| compound | space group | method | unit-cell volume [Å³] | number of atoms in the cell |
|---|---|---|---|---|
| Ta2RuN | P-6m2, hexagonal | PET-OMat-S (machine-learned potential) | 54.76 | 4 |